Calculated properties

PtRuNi2Si4 [Pm] by DFT (r2SCAN) => calculated band gap 0.0 eV
AlSb, at 4 gigapascals by hybrid DFT (HSE06) => calculated smallest direct gap 2.835 eV [observed: AlSb (F-43m) at ambient pressure: smallest direct gap 2.22 eV (300 K, optical)]